Simulation summary

| formula | space group | case | functional | remark | result |
|---|---|---|---|---|---|
| PbCd7S8 | Amm2 | neutral Cd vacancy (site 3 of 4), 32-atom cell, from the pure elements | PET-OMat-S (machine-learned potential) | - | energy of formation 2.59 eV |
| Mg2NbN3 | C2/c | C on N's site, site 8f at 0.16 0.43 0.07 | r2SCAN with HSE06 band edges | further charges may be stable | unpaired-spin count for q = 0 1; unpaired-spin count for q = -1 0.00 |